First-principles data

1. Ir4NiPt (space group No. 6): HSEsol (remark: another spin order may be lower) magnetic moment 2.59 μB per formula unit
2. Ag3GeP7 (space group No. 11): r2SCAN meta-GGA magnetic moment 0.00 μB per formula unit
3. CaLa2P (space group No. 166): r²SCAN+rVV10 magnetic moment 0.00 μB per formula unit
4. FeHfNbSi2 (space group No. 12): r2SCAN meta-GGA magnetic moment 0.00 μB per formula unit
5. C3Hf2Mo2 (space group No. 166): r2SCAN meta-GGA magnetic moment 0.00 μB per formula unit
6. Ca2LaYGa2O8 (space group P21/m): r2SCAN meta-GGA magnetic moment 0.00 μB per formula unit
7. N2NpSr (space group No. 166): r2SCAN meta-GGA magnetic moment 3.0 μB per formula unit
8. GeMg4S2 (space group No. 227): r2SCAN meta-GGA magnetic moment 0.00 μB per formula unit
9. OsAlO4 (space group P21/c): DFT (PBEsol) (remark: other calculations of this phase find no net moment) magnetic moment 0.63 μB per formula unit
10. NiCO3 (nickel carbonate) (space group No. 182): r²SCAN+U magnetic moment 2.0 μB per formula unit
11. CrB-type RhTh: DFT (PBE) magnetic moment 0.00 μB per formula unit
12. CaGa3 (space group Cmcm): r²SCAN+rVV10 magnetic moment 0.00 μB per formula unit
13. Co5Pd3 (space group C2/m): WC (remark: another spin order may be lower) magnetic moment 9.76 μB per formula unit
14. cubic SRO: DFT (PBE) magnetic moment 1.49 μB per formula unit
15. B2Cd15Mg2O32Si6 (space group No. 2): r2SCAN meta-GGA magnetic moment 0.00 μB per formula unit
16. α-tin monosulfide (space group No. 62): rev-vdW-DF2 magnetic moment 0.00 μB per formula unit
17. Na2NiS2 (space group Ibam): HISS (remark: not the ground state; doubtful: it relaxed to a cell whose proportions differ from the given one's by over 8%) magnetic moment 2.0 μB per formula unit
18. KLaMoNbO6 (space group No. 12): r2SCAN meta-GGA magnetic moment 0.00 μB per formula unit
19. CuRb3S2 (space group No. 167): r²SCAN+rVV10 magnetic moment 0.00 μB per formula unit
20. L12 Ni3Fe (space group Pm-3m): HSE06 hybrid DFT magnetic moment 6.03 μB per formula unit
21. B3GaMg2 (space group No. 164): r2SCAN meta-GGA magnetic moment 0.00 μB per formula unit
22. Hg3Mg4P16Si8Sr (space group No. 82): r²SCANh magnetic moment 0.00 μB per formula unit
23. Fe3PdPtNi2 (space group P-1): HSE03 (remark: doubtful: the cells may be in different spin or electronic states, so their differences needn't come from the stated change; another spin order may be lower) magnetic moment 11.69 μB per formula unit
24. CaCr2O4 (space group Fd-3m): DFT (PBEsol) magnetic moment 6.00 μB per formula unit